First-principles data

We ran r2SCAN with HSE06 band edges on NiSb2 on GaN(000-1) (remark: this method failed its lab check) and found that its n-type Schottky barrier height is 1.20 eV and its p-type Schottky barrier height is 1.95 eV.

We ran r2SCAN+rVV10 on Pnma Ir3Si4(100) on C2/c Ta2O5(100) and found that its shortest interatomic distance across the interface is 1.69 angstrom and its interface dipole Δ is 0.00 eV.